r2SCAN+U+rVV10 gives CuFeICl₃ [P1] a net moment of 0.00 μB/atom.

PBEsol gives Ag₄Zn₂Si₂Se₅S₃ [P1] (remark: doubtful) a mean electronic relative permittivity of 7.722 and a long-wavelength refractive index (mean over directions) of 2.779.

r²SCAN predicts that RbInO2 [R-3m] has an electron mass (in the ab plane) of 0.29 m_e and an electron mass (along c) of 0.37 m_e.

r2SCAN+rVV10 predicts that RbTlSnCl₄ (rubidium thallium tin chloride) [I4mm] has an electron density of states mass of 2.1 m_e, an effective density of conduction states at 300 K of 7.9e+19 per cm³, a distance to the next conduction band of 0.00 eV, a hole mass of 0.21 m_e, a hole density of states mass of 0.77 m_e and an effective density of valence states at 300 K of 1.7e+19 per cm³.